DFT results

SevenNet-l3i5 (machine-learned potential) predicts that the Ni-Cu compound NiCu [P-3m1] has a volume of the unit cell of 45.06 Å³ and a number of atoms in the cell of 4. r²SCAN predicts that AlTi3N2 [P63/mmc] has a unit cell volume of 142.2 Å³ and a number of formula units Z of 2.